When Cu2ZnCl4 (copper zinc chloride) [No. 121] is calculated with r²SCAN, the volume of the unit cell is 301.6 Å³, the number of atoms in the cell is 14 and the volume per atom is 21.54 Å³.